Simulation summary

Q: What does mBEEF give for Sn2Ru3VNb in R3m, no. 160?
A: The calculated smallest direct gap is 0.814 eV.